Crystal; Symmetry; Case; Theory; Remark; Result
Ta6NiGa2; P-62m; -; DFT (r2SCAN); -; "states at the Fermi level per eV per atom of its element (Ta 5d) 0.59; states at the Fermi level per eV per atom of its element (Ni 3d) 0.50; states at the Fermi level per eV per atom of its element (Ga 4s) 0.006; states at the Fermi level per eV per atom of its element (Ga 4p) 0.11"
CuV8O20; P-1; -; PBEsol+DMFT at 600 K, paramagnetic; -; "mass enhancement by DMFT 1.36; electronic heat capacity coefficient γ by DMFT, per formula unit 46.3 mJ/(mol K²); largest instantaneous local moment along one axis by DMFT 1.52 μB; paramagnet's largest lasting local moment along one axis by DMFT 0.36 μB; paramagnet's gap by DMFT 0.0 eV"
C4H12N12Na2O6; C2/m; electrons; r2SCAN+SOC; The electrons are so heavy that they may hop rather than move in bands, which the calculation assumes; "Seebeck coefficient at 600 K (doping 1e+18 per cm³) -754 μV/K; Seebeck coefficient at 600 K (doping 1e+19 per cm³) -556 μV/K; Seebeck coefficient at 600 K (doping 1e+20 per cm³) -356 μV/K; Seebeck coefficient at 600 K (doping 1e+21 per cm³) -143 μV/K"
HfZr4; Imma; -; DFT (r2SCAN); -; "plasma frequency 3.67 eV; rms Fermi velocity 3.37 ×10⁵ m/s; resistivity times mean free path 13.1 ×10⁻¹⁶ Ω m²; lowest plasma frequency 3.26 eV; highest plasma frequency 3.92 eV; resistivity times mean free path along best axis 11.8 ×10⁻¹⁶ Ω m²"
interface of ZnxCd1−xSe (x = 0.125) with Zn0.3125Cd0.6875S0.6875Se0.1875Te0.125, coherently strained to (001)-oriented Zn0.25Cd0.75Se; -; -; HSE06+SOC; -; "electron barrier from the first layer into the second 0.217 eV; hole barrier from the first layer into the second -0.00851 eV; calculated first layer's gap 1.44 eV; calculated second layer's gap 1.64 eV"
In5Ga2Sn2; C2/m; -; DFT (r2SCAN); -; "field gradient Vzz (Ga) 3.45 ×10²¹ V/m²; field gradient's asymmetry (Ga) 0.11; quadrupole coupling size (Ga) 14.3 MHz; highest NQR line (Ga) 7.15 MHz; field gradient Vzz (Sn) 3.57 ×10²¹ V/m²; field gradient's asymmetry (Sn) 0.24"
Mg9V10O24; P-1; -; hybrid DFT (HSE06); -; calculated band gap 2.22 eV
Fr2PuF6; P-3m1; -; r2SCAN shifted to the HSE06 gap; -; "onset of direct absorption at 1 per μm 6.90 eV; calculated onset above band gap 2.92 eV; onset of direct absorption at 10 per μm 7.30 eV; direct absorption at 589 nm 0.00 per μm; efficiency of an ideal solar cell 0.5 μm thick by direct absorption 0.0 %"
ScAl2N3; I-4m2; -1% uniaxial deformation along [001]; DFT (r2SCAN); -; "lattice constant a 3.214 Å; lattice constant c 13.56 Å; density 3.342 g/cm³; mean distance to the nearest neighbour 1.940 Å; shortest distance from Al to its first shell of neighbours 1.913 Å; longest distance from Al to its first shell of neighbours 1.916 Å"
Sr3YbI8; Cm; -; r2SCAN+rVV10; -; "electrons per atom (filled shells, Yb 5d) 1.5; electrons per atom (filled shells, Yb 4f) 14; band centre from the valence band top (filled shells, Yb 4f) -0.01 eV; electrons per atom (filled shells, I 5p) 5.6; band centre from the valence band top (filled shells, I 5p) -4.25 eV"
HfSnPtSe6; R3; +2.4% biaxial strain parallel to (0001); r2SCAN+D3(BJ); -; lowest optical phonon at the zone centre (negative if imaginary) 39.49 cm⁻¹
Cs2O(0001) (R-3m)/Ba2NF(0001) (R-3m) heterostructure; -; -; r2SCAN+rVV10 with HSE06 band edges; -; "valence offset (film less substrate) 0.728 eV; conduction offset (film less substrate) 1.16 eV"
Ca3InSb3; Pnma; -; hybrid DFT (HSE06); -; calculated band gap 0.61 eV
strontium oxychloride; P63mc; -; r2SCAN+rVV10 and r2SCAN; -; "strongest Raman line 393 cm-1; strongest Raman line percent of area 14; strongest Raman line efficiency 10 ×10⁻⁹ per cm per sr; total Raman efficiency 70 ×10⁻⁹ per cm per sr; mean electronic permittivity 2.95"
LaGaSi2; P-3m1; -; DFT (PBEsol); -; bulk modulus 80 GPa
K3Y2US6; C2/m; -; r2SCAN+rVV10; -; "mean Bader charge (K) 0.80 e; mean Bader charge (Y) 2.02 e; mean Bader charge (U) 1.94 e; mean Bader charge (S) -1.40 e"